Simulation summary

Ga0.75Sc0.25TaO4 [P2/c], disordered solid solution by hybrid DFT (HSE06) → band gap from the valence band maximum to the conduction band edge near k = (0.29, 0.49, 0.35) 5.45 eV, band gap from the valence band maximum to the conduction band edge near k = (0.12, 0, 0.36) 5.46 eV, gap from the valence-band maximum to the conduction-band edge at zone-boundary k = (0, 0.5, 0) 5.62 eV, band gap from the valence band maximum to the conduction band edge near k = (0.36, 0, −0.39) 5.68 eV, band gap from the valence band maximum to the conduction band edge near k = (0.05, 0.5, 0.34) 5.69 eV